Simulation summary

r2SCAN+SOC predicts that MnSn2F6 (space group C2/c) has a MAE per unit volume of 0.046 MJ/m³, a MAE of 0.047 meV per magnetic atom and a spin magnetisation of 0.36 T. HSE06 hybrid DFT predicts that Li on Ga's site next to Zr on Ga's site in β-Ga2O3 (space group C2/m) has an E_b for Fermi level at the host's own trapped hole's level (positive if bound) of -0.17 eV, an E_b for E_F at midgap (positive if bound) of 1.19 eV, an E_b for E_F at the CBM (positive if bound) of 1.19 eV and an E_b for neutral pair from neutral constituents (positive if bound) of 3.61 eV. r2SCAN meta-GGA predicts that Y4Zr3O12 (space group P-1) (absolute temperature 300 K) has a lattice thermal conductivity of 6.4 W/(m·K), an isotopically pure lattice thermal conductivity of 6.4 W/(m·K), a lattice contribution to the thermal conductivity with 100 nm grains of 4.2 W/(m·K), a phononic thermal diffusivity of 2.6 mm²/s, a constant-volume heat capacity of 2.45 MJ/(m³ K) and a heat-capacity-weighted anharmonic phonon linewidth as a percentage of frequency of 2.1. r2SCAN meta-GGA predicts that Hf2NiP2 (space group P6_3/mmc) has a Drude plasma energy ħΩ_p of 2.60 eV, a root-mean-square Fermi velocity of 5.44 ×10⁵ m/s, a ρ·λ of 42.3 ×10⁻¹⁶ Ω m², a minimum plasma frequency of 2.55 eV, a max. plasma freq. of 2.63 eV and a product of bulk resistivity and mean free path (ρ_0λ) along the optimal axis of 41.1 ×10⁻¹⁶ Ω m². r2SCAN meta-GGA predicts that TlBC4N4 (space group I41/a) has an E_above_hull of 487 meV/atom, an atomisation energy per atom of 5.58 eV atom⁻¹, a volumetric mass density of 2.98 g/cm^3 and a spin-orbit-corrected formation energy per atom of 0.227 eV atom⁻¹. Measurements on it find a density of 2.895 g/cm³ (tetragonal, calculated from X-ray cell). r2SCAN meta-GGA gives alpha-PrB3O6 (absolute temperature 600 K) a median free path of the heat carriers of 3.5 nm, a median group speed of heat-conducting phonon modes of 3.6 km/s and a median lifetime of the phonons responsible for heat conduction of 1.5 ps. HSE06+SOC predicts that mobile holes (h⁺) in AgHgSbSe2 (space group P2_1/m) has a Seebeck coefficient α for a doping density of 1e+19/cm³ at 600 K of 231 uV/K, a Seebeck coefficient α for a doping density of 1e+20/cm³ at 600 K of 112 uV/K and a Seebeck coefficient α for a doping density of 1e+21/cm³ at 600 K of 69 uV/K. r2SCAN meta-GGA gives CaAg4As2 (space group R-3m) a 400–700 nm absorption cross section per volume of a sphere in water in the small-particle limit of 12 μm²/μm³ and a 700–1350 nm absorption cross section per volume of a sphere in water in the small-particle limit of 2.0 μm²/μm³. r2SCAN meta-GGA gives an interstitial Au atom (Au_i) in melt-quenched amorphous tantalum-oxygen (28.6 at.% Ta and 71.4 at.% O) (site-averaged) (remark: the same calculation in HSE06 failed its lab check; a learned potential made the glass) a transition level ε(2+/3+) measured from the VBM of 1.15 eV, a transition level ε(+/2+) measured from the VBM of 0.72 eV, a transition level ε(0/+) measured from the VBM of 3.27 eV, a transition level ε(-/0) measured from the VBM of 2.23 eV, a transition level ε(+/3+) measured from the VBM of 0.94 eV and a transition level ε(-/+) measured from the VBM of 2.75 eV. rev-vdW-DF2 gives Zr4InAl (space group P-6m2) (remark: doubtful: it includes the strain energy of another functional's geometry) a ΔE_f of -0.31 eV atom⁻¹. r2SCAN+rVV10 predicts that TlBiMgBr6 (space group P-31c) has a n(Tl 6s) per atom summed over filled states of 2.0, a DOS-weighted average of E − E_VBM over occupied Tl 6s states of -3.32 eV, a n(Tl 6p) per atom summed over filled states of 0.8, a n(Bi 6s) per atom summed over filled states of 2.0, a DOS-weighted average of E − E_VBM over occupied Bi 6s states of -9.61 eV and a n(Bi 6p) per atom summed over filled states of 2.0. HSE06 hybrid DFT predicts that Cr3Sn (space group P6_3/mmc) has a ΔE_f of 0.98 eV atom⁻¹. HSE06+SOC gives AgIn5Se4S4 (space group P-42m) an undoped electrical conductivity over relaxation time at 900 K of 0.0059 ×10¹⁸ per Ω m s. PET-OMat-S (machine-learned potential) gives TiAgAu (space group I4mm) a softest optical mode frequency at q = 0 (negative if unstable) of 124.9 cm⁻¹. r2SCAN meta-GGA gives CuAuAg4 (space group C2/m) a cell length a of 4.956 Å, a lattice parameter b of 8.526 Å, a c-axis lattice parameter of 2.830 Å, a volumetric mass density of 11.66 g/cm^3, an average nearest-neighbour interatomic distance of 2.813 Å and an average distance from Au to its 12 nearest neighbors of 2.855 Å. r2SCAN meta-GGA gives Ca3Pd2Sn4 (space group C2/m) a real part of the relative permittivity at 633 nm of 0.44 and an absorptive part ε_2 of the complex permittivity for 633 nm light of 14.